Calculated properties

* Nb2CoIrPb2 in P-4m2: r²SCAN cell volume 117.1 Å³, number of formula units Z 1
* Sc5In4Ga in P4/mmm: r²SCAN cell volume 216.3 Å³, number of formula units Z 1
* Cu₂CdSiSeS₃ in Cm, monoclinic: r²SCANh cell volume 317.9 Å³, number of formula units Z 2
* Ba₃Mg₆CuAg₂In₃ in Fmm2, orthorhombic: PET-OMAD-S (machine-learned potential) cell volume (60 atoms) 1621 Å³
* TiMoRu₃Ni₃ in P4mm, tetragonal: rVV10 cell volume (8 atoms) 107.5 Å³
* FeV2S4 in C2/m: PBEsol cell volume 191.2 Å³, number of atoms in the cell 14
* Ba₂CuUO₆ in I4/m, tetragonal: r²SCAN cell volume (20 atoms) 297.4 Å³
* double perovskite NaLa₂TaO₆: BEEF-vdW cell volume 287.0 Å³, number of formula units Z 2, volume per atom 14.35 Å³
* Y3Ni4Pb4 in Immm: HISS cell volume 448.7 Å³, number of atoms in the cell 22
* TeO₃ in Pnna, orthorhombic: PBE cell volume (Z = 4) 219.2 Å³
* hexagonal diamond Sn in P6₃/mmc, hexagonal: LDA cell volume 134.5 Å³, number of atoms in the cell 4
* Sr₂Ni(SeO₃)₃ in P-1, triclinic: r²SCAN+U cell volume (30 atoms) 450.0 Å³
* La₈Cu₂In in C2/m, monoclinic: r²SCAN cell volume (22 atoms) 681.3 Å³
* Tl₃Y₂PuS₆ in C2/m, monoclinic: r²SCAN+rVV10 cell volume 627.4 Å³, number of atoms in the cell 24
* LiCu₃Si₂O₆ in C2/m, monoclinic: HSE06 cell volume (24 atoms) 223.9 Å³
* Al₂GeSiO₇ in Cm, monoclinic: PBEsol cell volume 233.3 Å³, number of atoms in the cell 22, volume per atom 10.60 Å³